{"formula": "Nb2Co2GaBi", "sg": "I-42d", "xc": "r2SCAN + spin-orbit coupling", "remark": "The undoped crystal's own electrons and holes change the coefficient by 10 μV/K or more up to 10¹⁹ per cm³ at 900 K, and the second set's often at heavier doping and lower temperature too. Those values hang on the gap, and on giving electrons and holes the same relaxation time. HSE06 gives these bands a gap of 1.25 eV", "thermopower S (undoped, a direction, 600 K) [uV/K]": -14, "thermopower S (undoped, a direction, 900 K) [uV/K]": -118, "intrinsic S_cc(600 K) [uV/K]": -92, "intrinsic S_cc(900 K) [uV/K]": -93}
{"formula": "Rh2Rb3CsSb4", "sg": "Amm2", "xc": "PBEsol+DMFT", "maximum dynamically screened moment of a d shell in the paramagnetic state [μB]": 0.167, "maximum equal-time d-shell moment [μB]": 1.152, "effective mass enhancement": 1.185}
{"formula": "Li2PbTa2O7", "sg": "I4/mmm", "xc": "r2SCAN shifted to the HSE06 gap", "ordinary refractive index at 589 nm": 2.21, "refractive index for 589 nm light polarised parallel to the c-axis": 2.20}
{"formula": "Ag3Mg2RuO6", "sg": "C2/m", "xc": "r²SCAN", "remark": "has imaginary modes", "maximum imaginary frequency in the phonon spectrum (given as negative) [cm⁻¹]": -80, "largest phonon frequency in the Brillouin zone [cm⁻¹]": 626}
{"formula": "GaIrRuSc", "sg": "Pmmm", "xc": "r²SCAN", "calculated band gap [eV]": 0.00}
{"formula": "GaBe2CuTe4", "sg": "I-42m", "xc": "r2SCAN+rVV10", "electric field gradient V_zz at Te [×10²¹ V/m²]": 21.0, "asymmetry parameter η of the Te EFG tensor": 0.71}
{"formula": "La4Ru", "sg": "I41/amd", "xc": "r²SCAN", "mean atoms-in-molecules (AIM) basin volume for La [Å³]": 35.6, "mean atoms-in-molecules (AIM) basin volume for Ru [Å³]": 30.8}
{"formula": "TiHfC", "sg": "C2/m", "xc": "r²SCAN", "elastic stiffness constant C44 [GPa]": 124, "elastic stiffness constant C55 [GPa]": 43.3, "elastic stiffness constant C66 [GPa]": 26.1, "elastic stiffness constant C15 [GPa]": -9.3, "elastic stiffness constant C25 [GPa]": 29.7, "elastic stiffness constant C35 [GPa]": -39.7}